Calculated properties

DFT-r2SCAN gives hexagonal Mg$_3$Ru$_2$Ga$_3$ in P$\bar{6}$2m, No. 189 an interband ε2 (0.5 eV) of 60, an interband ε2 (0.75 eV) of 44, an interband ε2 (1 eV) of 40, an interband ε2 (1.25 eV) of 25, an interband ε2 (1.5 eV) of 22 and an interband ε2 (2 eV) of 16.
DFT-r2SCAN gives Hf2VS4 in C2/m a states at the Fermi level per eV per atom of its element (Hf 5d) of 0.67, a states at the Fermi level per eV per atom of its element (V 3d) of 0.49 and a states at the Fermi level per eV per atom of its element (S 3p) of 0.079.
v2-sregTM gives Sn replacing Zn in rock-salt zinc oxide (site fraction 1/27) a computed widest gap near the Fermi level of 0.596 eV and a computed gap between filled and empty levels of 0.570 eV. In the lab, undoped ZnO (hexagonal) shows a band gap of 3.2 eV (300 K, direct).
r2SCANh predicts that triclinic Bi$_{14}$WO$_{24}$ in P1, No. 1 has an electronic permittivity of 4.81, a lowest optical vibration at Γ of 24 cm⁻¹ and a highest vibration at Γ, with the longitudinal shift of 953 cm⁻¹.
BLYP gives trigonal HfMn$_3$Ga$_8$ in P3m1, No. 156 (pressure: 1.5 GPa) a net magnetic moment of 0.84 μB/atom.
HSE06 + SOC predicts that holes in tetragonal Sr$_2$Cu$_2$ZnO$_2$S$_2$ in I4/mmm, No. 139 has a Seebeck coefficient at 600 K (doping 1e+18 per cm³) of 632 μV/K, a Seebeck coefficient at 600 K (doping 1e+19 per cm³) of 434 μV/K, a Seebeck coefficient at 600 K (doping 1e+20 per cm³) of 247 μV/K and a Seebeck coefficient at 600 K (doping 1e+21 per cm³) of 112 μV/K.
r2SCAN+rVV10 predicts that Sc2GeTe4 in P2/m has a volume of 29.1 Å³/atom.
DFT-r2SCAN gives hcp dysprosium in P6$_3$/mmc, No. 194 an elastic constant C33 of 86.4 GPa, an elastic constant C44 of 27.7 GPa and an elastic constant C66 of 27.9 GPa. As measured, it has a C33 of 78.71 GPa (hexagonal, single crystal, 298 K), a C44 of 24.7 GPa (single crystal, 300 K) and a C66 of 26.4 GPa (hexagonal, single crystal, 4.2 K).
DFT-HSE06 gives AgInS2SeZn in P1 a computed band gap of 1.29 eV.
DFT-r2SCAN gives Co2GaGe in P-6m2 a shear modulus of 88 GPa and a Young's modulus of 223 GPa.
DFT-r2SCAN gives wurtzite-stannite Ag2ZnGeS4 (at T = 300 K) a median free path (heat carriers) of 32 nm, a median speed (heat carriers) of 1.7 km/s and a median lifetime (heat carriers) of 14 ps.
DFT-r2SCAN gives Li2LaCeS4 in P2/m a formation energy of -2.07 eV/atom.
DFT-PBEsol predicts that tetragonal MgAu$_2$SiSe$_4$ in I$\bar{4}$2m, No. 121 has a volume of 24.5 Å³/atom.
DFT-r2SCAN gives a neutral Ho vacancy in Eu2HoTaO6 in P21/c (Ho-rich) a unrelaxed formation energy of 6.65 eV.
r2SCAN+rVV10 predicts that I4/mcm TiSb2(110) on P4/nmm LaOF(001) (remark: this method failed a lab check: work of separation) has a work of separation of 1.29 J/m².
PBEsol+D3(BJ)-ATM predicts that tetragonal Sr$_2$GeO$_4$ (strontium orthogermanate) in I4/mmm, No. 139 (biaxial ε$_∥$ = +2%, (001) plane) has a lowest optical phonon at the zone centre (negative if imaginary) of 122.9 cm⁻¹, a mean electronic relative permittivity of 4.103, a long-wavelength refractive index (mean over directions) of 2.026 and a birefringence (extraordinary less ordinary index) of -0.008.
DFT-r2SCAN predicts that trigonal Ca$_3$Au$_4$Zn$_2$Sn$_2$ in P$\bar{3}$m1, No. 164 has an electrons per atom (filled shells, Au 5d) of 9.8, a band centre from the Fermi level (filled shells, Au 5d) of -4.93 eV, an electrons per atom (filled shells, Zn 3d) of 10, a band centre from the Fermi level (filled shells, Zn 3d) of -7.45 eV, an electrons per atom (filled shells, Sn 5s) of 1.7 and a band centre from the Fermi level (filled shells, Sn 5s) of -7.30 eV.
r2SCAN+rVV10 gives tetragonal MgHgSn$_2$As$_4$ in I$\bar{4}$, No. 82 a lattice thermal conductivity in its best direction at 300 K by the Boltzmann equation in r2SCAN of 2.57 W/(m K).
r2SCAN+rVV10 predicts that triclinic C$_{16}$H$_{13}$ClO$_2$S in P$\bar{1}$, No. 2 has a hole mass (at 26° from [111]) of 3.2 m_e, a hole mass (at 17° from [11−1]) of 12 m_e and a hole mass (at 13° from [1−10]) of 26 m_e.
PET-MAD-S 1.6 (machine-learned potential) gives monoclinic Ga$_2$Al$_4$N$_5$As in Cm, No. 8 (remark: without LO-TO splitting) a highest zone-center phonon frequency of 753 cm-1.
DFT-r2SCAN gives monoclinic ScTi$_5$N$_6$ in C2/m, No. 12 (pressure: 2 GPa) a density of states within about 0.4 eV of the Fermi level of 0.377 states/eV per atom.
DFT-r2SCAN gives Li4Be3(PO4)3Br in P-43n (remark: signs depend on the cell's orientation) a Pockels coefficient (r41) of -0.36 pm/V.
DFT-r2SCAN gives tetragonal Y$_2$ScZnC in P4/mmm, No. 123 a unscreened plasma energy of free electrons of 2.21 eV, a least unscreened plasma energy over polarisations of 1.57 eV, a lowest plasmon of 7.57 eV, a sunlight absorbed by an opaque piece of 54 %, a daylight through a 10 nm film of 33 % and a width of hyperbolic range of 0.00 eV.
r2SCAN with HSE06 band edges predicts that the Rh/a-HfO$_2$ interface (remark: a learned potential made the glass; doubtful) has a hole barrier of 3.19 eV.